Calculated properties

* SnGeO (R-3m, #166): r2SCAN+rVV10 volume of the conventional unit cell (hexagonal axes, 18 atoms) 401.2 Å³